r2SCAN run on HfSb in P2_13 finished: abs. cross section per particle volume (small sphere in water, 400–700 nm) = 11 μm²/μm³, abs. cross section per particle volume (small sphere in water, 700–1350 nm) = 5.4 μm²/μm³
r²SCAN+rVV10 with HSE06 band edges run on RuO2 (101)/TaVO5 (100) stack (remark: this method failed a lab check: a barrier's change between two metals on one substrate) finished: Schottky barrier height for electrons = 0.03 eV, Schottky barrier height for holes = 3.47 eV
r2SCAN run on Ba3Mg7In2 in P2/m finished: Re(ε) at 633 nm = -6.0, imaginary permittivity ε″ at 633 nm = 16
r2SCAN run on CdGe4Si4S in R3m finished: total magnetic moment per atom = 0.0 μB/atom
r²SCAN+rVV10 run on β-SnS in Cmcm, neutral S vacancy, S-rich (remark: Another defect let the crystal relax to a form that is 8 meV per atom lower, so the crystal is unstable at 0 K, and these numbers are for the undistorted form) finished: change in net magnetisation = 0.0 Bohr magnetons
r2SCAN run on Y3Cu4Zn4 in Immm finished: reflectance at 450 nm = 60 %, reflectance at 550 nm = 58 %, reflectance at 633 nm = 67 %, reflectance at 650 nm = 69 %
r2SCAN run on BaAuAl6 in P4/mmm finished: Ba 5p orbital occupancy per atom = 5.9, Ba 5p-band center vs. EF (occupied states) = -13.49 eV, Au 5d orbital occupancy per atom = 9.5, Au 5d-band center vs. EF (occupied states) = -6.29 eV, Al 3p orbital occupancy per atom = 2.3, Al 3p-band center vs. EF (occupied states) = -3.25 eV
HSE06 run on monoclinic zirconia in P2_1/c, fluorine–nitrogen complex (F_i–N_O) (remark: N_O–F_i(0) can rearrange into a lower defect; N_O–F_i can rearrange into a lower defect) finished: total magnetization for charge state q = 0 = 0 Bohr magnetons
r2SCAN run on Sc39N34 in P-3m1 finished: V/N = 12 Å³/atom
r2SCAN run on aluminum arsenite in Pnma, (101) slab finished: surface energy γ = 0.3 J m-2
TM run on SrPd4In in F-43m, Au substituting for Pd, 1 in 16 (remark: doubtful: it includes the strain energy of another functional's geometry) finished: substitution energy = 0.0 eV
r²SCAN+U+rVV10 run on KPbCuBr5 in C2/c finished: Vzz(Cu) = -13.2 ×10²¹ V/m², asymmetry parameter η of the Cu EFG tensor = 0.04, size of the Cu NMR quadrupolar coupling CQ = 70.1 MHz, highest-frequency Cu NQR line = 35.0 MHz